When Hg2ZnSeTe2 [I-4m2] is calculated with PBE, the unit cell volume (12 atoms) is 387.7 Å³ and the volume per atom is 32.31 Å³. When TaPdCuIn [F-43m] is calculated with vdW-DF-cx, the unit cell volume (Z = 4) is 256.9 Å³. We ran r2SCAN+rVV10 on Cs2Si2Te5 [P213] and found that its unit cell volume (72 atoms) is 3027 Å³ and its volume per atom is 42.04 Å³. We ran r2SCAN on La2O2(SO4) [C2/c] and found that its unit cell volume (36 atoms) is 495.7 Å³ and its volume per atom is 13.77 Å³. We ran r2SCAN+D4 on K2Hg2AsSb [P3m1] and found that its unit cell volume is 189.9 Å³, its number of formula units Z is 1 and its volume per atom is 31.64 Å³. When BaPbIn4O8 [P2/m] is calculated with MACE-MPA-0 (machine-learned potential), the unit cell volume (14 atoms) is 238.4 Å³. When ZnGa2SSe3 [P1] is calculated with PET-OMat-S+D3(BJ) (machine-learned potential), the unit cell volume is 160.7 Å³, the number of atoms in the cell is 7 and the volume per atom is 22.96 Å³. When La2HgSnO6 [R-3] is calculated with PBE, the unit cell volume (hexagonal axes, 30 atoms) is 465.5 Å³. We ran r2SCAN on Ag2TiF6 [P-31m] and found that its unit cell volume is 129.7 Å³, its number of formula units Z is 1 and its volume per atom is 14.41 Å³. When CaSrZr2O6 [P4/mmm] is calculated with PBEsol, the unit cell volume is 139.6 Å³ and the number of formula units Z is 1. When Ge2Sn5C [Pmm2] is calculated with PET-OMat-S (machine-learned potential), the unit cell volume is 220.1 Å³ and the number of atoms in the cell is 8. We ran PBE on AuGa [Pnma] and found that its unit cell volume is 148.2 Å³ and its number of formula units Z is 4. We ran PBEsol on Pd3Au [I4/mmm] and found that its unit cell volume (8 atoms) is 121.1 Å³ and its volume per atom is 15.14 Å³. We ran PBE on Mn4Ni3Pd5 [Pmmm] and found that its unit cell volume is 164.6 Å³, its number of formula units Z is 1 and its volume per atom is 13.72 Å³. When Ca2Ge [Fm-3m] is calculated with PBEsol, the unit cell volume (12 atoms) is 360.6 Å³. When Ba3Pd4In4 [Immm] is calculated with r2SCAN, the unit cell volume is 565.0 Å³ and the number of atoms in the cell is 22. When YGe2TaO6 [Fm-3m] is calculated with PBE, the unit cell volume is 575.9 Å³, the number of formula units Z is 4 and the volume per atom is 14.40 Å³. When LuSi2NbO8 [I-4m2] is calculated with r2SCAN, the unit cell volume (Z = 2) is 260.2 Å³ and the volume per atom is 10.84 Å³. We ran r2SCAN on Sc4NiPt2 [I4/mmm] and found that its unit cell volume is 253.4 Å³, its number of formula units Z is 2 and its volume per atom is 18.10 Å³. When TaIr3O8 [Cmmm] is calculated with SevenNet-l3i5 (machine-learned potential), the unit cell volume (24 atoms) is 271.7 Å³. We ran r2SCAN+rVV10 on TlHgCl2 [I4/mmm] and found that its unit cell volume is 450.4 Å³ and its number of formula units Z is 4. When Zr2TiGe2 [P4/mbm] is calculated with PBEsol, the unit cell volume is 179.5 Å³, the number of formula units Z is 2 and the volume per atom is 17.95 Å³. When Ga2InP3 [P3m1] is calculated with MACE-MPA-0 (machine-learned potential), the unit cell volume is 273.9 Å³, the number of formula units Z is 2 and the volume per atom is 22.82 Å³. When CsPtO3 [P63/mmc] is calculated with vdW-DF3-opt2, the unit cell volume (Z = 2) is 184.9 Å³ and the volume per atom is 18.49 Å³. When Ag5SbS4 [Immm] is calculated with r2SCAN, the unit cell volume is 420.2 Å³ and the number of formula units Z is 2. We ran r2SCAN on LiMnVO4 [Cmcm] and found that its unit cell volume (Z = 4) is 312.2 Å³ and its volume per atom is 11.15 Å³. When MgZn3S4 [P-43m] is calculated with vdW-DF3-opt2, the unit cell volume is 162.5 Å³ and the number of formula units Z is 1. We ran r2SCAN on Ba3SrPt4Te4 [C2/m] and found that its unit cell volume is 685.6 Å³ and its number of atoms in the cell is 24. When HgSiTe [Pmn21] is calculated with PBEsol, the unit cell volume (6 atoms) is 151.9 Å³. We ran PBE+D3 on PbFCl-type barium fluorochloride and found that its unit cell volume (6 atoms) is 139.5 Å³. We ran SevenNet-0+D3(BJ) (machine-learned potential) on Ga4SnSiO10 [Amm2] and found that its unit cell volume is 358.1 Å³ and its number of atoms in the cell is 32. When Ga3N2P [P3m1] is calculated with PET-OMAD-S (machine-learned potential), the unit cell volume (6 atoms) is 83.62 Å³ and the volume per atom is 13.94 Å³.